Simulation summary

Within self-consistent phonons (a learned potential corrected by r2SCAN+rVV10, on DFT's structure as the potential relaxed it when warm), ScInTe3 in Cmc21, No. 36 is found to have an anharmonicity score at 300 K for classical nuclei from SCPH with an r²SCAN-corrected ML potential of 0.23, a lowest cell-doubling ω_static (SCPH, 300 K, r2SCAN-corrected MLP) of -2 1/cm, a static frequency of the lowest-lying zone-centre optic mode at 300 K by SCPH with an interatomic potential corrected to the r2SCAN level of 32 1/cm, a static frequency of the softest supercell mode at 300 K from SCPH with an r2SCAN-corrected MLIP of -2 1/cm, a lattice vibrational entropy at T = 300 K (SCPH, ML force field corrected to r2SCAN) of 218.5 J/(mol K) and a vibrational free energy at 300 K from SCPH with an r2SCAN-corrected potential of -56.1 meV atom⁻¹.